Computed values

1. Mn₂SnS₆ [C2/m, No. 12], 300 K: r2SCAN+rVV10 lattice thermal conductivity 14 W/(m K), isotopically pure lattice thermal conductivity 14 W/(m K), lattice thermal conductivity in 100 nm grains 7.8 W/(m K), lattice thermal diffusivity 7.6 mm²/s, isochoric heat capacity 1.85 MJ/(m³ K), heat capacity weighted anharmonic linewidth percent of frequency 0.83
2. cubic GaAs(110) on top of cubic SiGe(110): r2SCAN+rVV10 work of separation 2.37 J/m², shortest distance across 2.38 Å, interface dipole -0.25 eV
3. K₂CrZr₂S₆ [C2/m, No. 12]: r2SCAN nearest neighbours (Cr–S) 2.46 Å, nearest neighbours (Zr–S) 2.58 Å, nearest neighbours (K–S) 3.13 Å
4. Y₃IrAu₂Zn₃ [P6̄2m, No. 189]: r2SCAN shear modulus 27.9 GPa, Young's modulus 76.3 GPa, Poisson ratio 0.37, density 9.58 g/cm³, hydrostatic bulk modulus 97.1 GPa, universal anisotropy index 0.49
5. KRb₃BeP₂ [R3m, No. 160]: PBEsol energy of formation -0.3 eV/atom
6. VRuRhPt [Pmmm, No. 47]: HSE06 energy of formation -0.5 eV/atom
7. Ca₅Si₂N₆ [C2/m, No. 12]: r2SCAN elastic constant (C44) 48.9 GPa, elastic constant (C55) 70.1 GPa, elastic constant (C66) 35.5 GPa, elastic constant (C15) -2.4 GPa, elastic constant (C25) -24.6 GPa, elastic constant (C35) 11.5 GPa
8. C₇H₈OS₂ [Pca2₁, No. 29]: r2SCAN+rVV10 mean Bader basin volume (C) 9.6 Å³, mean Bader basin volume (H) 6.1 Å³, mean Bader basin volume (O) 17.6 Å³, mean Bader basin volume (S) 21.9 Å³
9. Mg5Cu4Ag [P4/mmm]: r2SCAN mean Bader basin volume (Mg) 5.9 Å³, mean Bader basin volume (Cu) 24.9 Å³, mean Bader basin volume (Ag) 28.2 Å³
10. PdTeO₃ [P2₁/m, No. 11]: HSE06 electronic permittivity 4.81, refractive index 2.19, birefringence 0.074, reflectance below the gap 0.140, electronic polarisability 10.1 Å³ per formula unit
11. Na3LiNp2N6 [C2/m]: r2SCAN cohesive energy 4.31 eV/atom, density 6.48 g/cm³, formation energy with spin-orbit coupling -0.837 eV/atom
12. Sr₂Al₂O₅ [Ima2, No. 46]: r2SCAN calculated band gap 3.6 eV